DFT results

We ran r²SCAN on the GeLi2O4Rb2 (010) surface (space group P-1, triclinic) (Li termination above Rb, O and O) and found that its surface energy γ is 0.57 J/m².

When the yttrium scandium gold silicide YScAu2Si2 (space group P3m1, trigonal) is calculated with r²SCAN, the C_abs/V of a small sphere in water (400–700 nm) is 13 μm²/μm³ and the C_abs/V of a small sphere in water (700–1350 nm) is 2.1 μm²/μm³.

When the lanthanum rhodium phosphide La4Rh7P6 (space group Im-3m, cubic) is calculated with r²SCAN, the volume per atom is 17.8 Å³ per atom.

We ran r²SCAN on the strontium cobalt ruthenium silicide Sr2CoRu3Si4 (space group P-4m2, tetragonal) and found that its real permittivity ε′ at 633 nm is 3.9 and its imaginary part of the dielectric constant at a wavelength of 633 nm is 12.

When the BaF2O7Si2Y2 (001) surface (space group P-1, triclinic) (Y termination above F, from the bulk band edges) is calculated with r²SCAN, the surface ionization potential is 6.21 eV.

We ran optPBE-vdW on the manganese iron cobalt silicide Mn2FeCo3Si6 (space group C2/m, monoclinic) and found that its formation energy from the elements is -0.34 eV/atom.

We ran r2SCAN+U+rVV10 on Mn(HSO4)2·H2O (space group P21/c, monoclinic) and found that its me* is 0.53 mₑ.

When the strontium rhenium oxide Sr3Re2O9 (space group R-3m, rhombohedral) is calculated with HSE, the calculated Eg (with SOC) is 0.00 eV.

We ran r²SCAN on the (311) facet of TaV4W intermetallic (space group F-43m, cubic) (Ta termination above 3 V) and found that its WF is 4.07 eV.

When Cs2C3HO3N3·2H2O (space group Imm2, orthorhombic) is calculated with r²SCAN, the DOS effective mass md* of the conduction band is 3.5 mₑ, the effective density of states in the conduction band at 300 K is 1.6e+20 cm^-3, the energy separation to the next conduction band is 0.45 eV, the effective hole mass is 11 mₑ, the hole DOS effective mass is 16 mₑ and the effective density of states for holes at T = 300 K is 1.6e+21 cm^-3.

When C3H7ClN8 (space group P-1) is calculated with r2SCAN+rVV10 shifted to the HSE06 gap, the long-wavelength refractive index is 1.76, the ion-clamped dielectric constant is 3.08, the refractive index at a wavelength of 589 nm is 1.79, the double refraction at long wavelengths is 0.366, the birefringence at 589 nm is 0.397 and the Abbe number (νd) is 34.

We ran r2SCAN+U+rVV10 on the potassium manganese indium chloride KMn2InCl8 (space group C2/m, monoclinic) and found that its me* is 0.75 mₑ.

When AsCd2Sb (space group Pca21, orthorhombic) (temperature: 600, bands: hse06, carriers: holes, doping: 19) is calculated with derived from AMSET without the carriers' screening of phonons (r2SCAN's bands fitted to HSE06's, with spin-orbit coupling), and from the phonons' Boltzmann equation (r2SCAN+rVV10), the p-type zT_max at 600 K with κ_lat extrapolated from 300 K is 0.8.

When the B2BaHfO6 (01-18) surface (space group R-3c, rhombohedral) is calculated with r2SCAN+rVV10, the surface energy γ is 0.96 J/m².

When Na6Ca3U2O12 (space group C2) is calculated with r²SCAN, the average QTAIM charge of Na is 0.87 e, the average QTAIM charge of Ca is 1.55 e, the average QTAIM charge of U is 2.89 e and the average QTAIM charge of O is -1.30 e.

We ran r²SCAN on the (10-10) surface of Zr2PbC (space group P63/mmc) (ending in Pb (out of Zr2Pb) over 2 Zr (out of Zr2Pb) and 2 C) and found that its outward relaxation of surface Pb atoms relative to the slab center is 0.06 angstrom.

When the sodium aluminum sulfide NaAlS2 (space group P-3m1, trigonal) is calculated with HSE, the me* is 0.45 mₑ.

When LiPdGa intermetallic (space group P3m1, trigonal) is calculated with r²SCAN, the volume per atom is 13.9 Å³ per atom.

When Sc3Zr2Zn intermetallic (space group P4/mmm, tetragonal) is calculated with r²SCAN, the resistivity–mean free path product along the worst axis is 55.3 ×10⁻¹⁶ Ω m².

We ran HSE on Hf2ZnN (space group R-3m) and found that its elastic constant C13 is 84.72 GPa, its elastic constant C33 is 239.3 GPa, its elastic constant C44 is 94.40 GPa, its Voigt-Reuss-Hill Poisson ratio ν_VRH is 0.233, its polycrystalline P-wave velocity is 4.878 km s⁻¹ and its shear sound speed (polycrystalline) is 2.879 km s⁻¹.

We ran r²SCAN on the barium strontium copper oxide BaSrCu2O4 (space group Amm2, orthorhombic) (evaluated at temperature T = 600 K) and found that its κph ∥ a is 2.6 W/(m·K), its lattice thermal conductivity κl in the b direction is 1.3 W/(m·K) and its phonon thermal conductivity parallel to c is 1.7 W/(m·K).

We ran r²SCAN on Ge–Te–Se glass (35 at.% Ge, 36 at.% Te and 29 at.% Se) (remark: a learned potential made the glass) and found that its static relative permittivity εr is 15.181.

When germanium diselenide (space group P63/mmc, hexagonal) is calculated with rev-vdW-DF2, the volume per atom is 22.0 Å³ per atom.

When magnesium dodecaboride (space group Fm-3m, cubic) is calculated with HSE, the calculated band-gap energy is 1.05 eV.

We ran r2SCAN+rVV10 with HSE06 band edges on a Cd vacancy defect (Vac_Cd) in magnesium cadmium telluride MgCdTe2 (space group Pmn21, orthorhombic) and found that its ZPL position for electron capture by a center of charge -1 is 1.22 eV, its Franck–Condon relaxation energy on electron trapping by the -1 charge state is 0.33 eV, its average phonon energy for electron capture in charge state -1 is 24 meV, its lower bound on the Huang–Rhys factor S for electron capture in charge state -1 is 13.7, its classical barrier height Eb for radiationless electron capture at defect charge -1 is 0.60 eV and its photoluminescence peak energy for radiative recombination of a conduction-band electron with the defect in charge state -1 is 0.89 eV.

We ran r2SCAN and r2SCAN+rVV10 on Mo3S6Se2W (space group P3m1, trigonal) and found that its maximum polar LO phonon wavenumber is 468 1/cm.

When the potassium promethium samarium selenide K3PmSm2Se6 (space group C2/m, monoclinic) is calculated with HSE (remark: 4f levels left out), the calculated band-gap energy is 2.64 eV.

When the (100) surface of Tb4FeGa12 (space group Im-3m) (ending in Ga over FeGa8) is calculated with r²SCAN, the WF is 4.43 eV.

When La2Pt4Zn3In intermetallic (space group P-4m2, tetragonal) is calculated with r²SCAN, the Vzz(La) is 4.42 ×10²¹ V/m², the (Vxx − Vyy)/Vzz at the La site is 0.37, the absolute value of eQV_zz/h at the lanthanum nucleus is 22.0 MHz, the frequency of the uppermost La NQR line is 4.65 MHz, the Vzz(In) is -6.54 ×10²¹ V/m² and the (Vxx − Vyy)/Vzz at the In site is 0.00.

When the vacancy-N pair (Vac_Ga–N_P) in cubic gallium(III) phosphide is calculated with HSE (remark: N_P–v_Ga can rearrange into a lower defect; shallow levels aren't counted), the upper limit of the stable charge-state range is 0 e and the most negative stable charge state is -3 e.

We ran r2SCAN+rVV10 on an YAlO3(110)/BaCO3(100) junction and found that its W_sep is 1.42 J/m², its d_min (film–substrate) is 1.94 angstrom and its interface dipole potential step ΔV is 1.51 eV.

We ran r²SCAN on MgAg4Zn5 intermetallic (space group P4/mmm, tetragonal) and found that its calculated band-gap energy is 0.00 eV.